r2SCAN gives intermetallic Hf₄NbGa₃ (No. 140) a Hf 5d PDOS at EF (states/eV/Hf atom) of 0.92, a Nb 4d PDOS at EF (states/eV/Nb atom) of 0.79, a Ga 4s PDOS at EF (states/eV/Ga atom) of 0.020 and a Ga 4p PDOS at EF (states/eV/Ga atom) of 0.22.
r2SCAN gives cobalt germanide (Co₃Ge₇) (No. 229) a Co 3d PDOS at EF (states/eV/Co atom) of 0.20, a Ge 4s PDOS at EF (states/eV/Ge atom) of 0.033 and a Ge 4p PDOS at EF (states/eV/Ge atom) of 0.12.
r2SCAN gives calcium lanthanum copper germanide (CaLaCuGe₃) (No. 69) a Ca 3d PDOS at EF (states/eV/Ca atom) of 0.45, a La 5d PDOS at EF (states/eV/La atom) of 0.83, a La 4f PDOS at EF (states/eV/La atom) of 0.093, a Cu 3d PDOS at EF (states/eV/Cu atom) of 0.084, a Ge 4s PDOS at EF (states/eV/Ge atom) of 0.019 and a Ge 4p PDOS at EF (states/eV/Ge atom) of 0.22.
r2SCAN predicts that intermetallic Ti₆InGa (No. 200) has a Ti 3d PDOS at EF (states/eV/Ti atom) of 1.23, an In 5s PDOS at EF (states/eV/In atom) of 0.017, an In 5p PDOS at EF (states/eV/In atom) of 0.30, a Ga 4s PDOS at EF (states/eV/Ga atom) of 0.018 and a Ga 4p PDOS at EF (states/eV/Ga atom) of 0.28.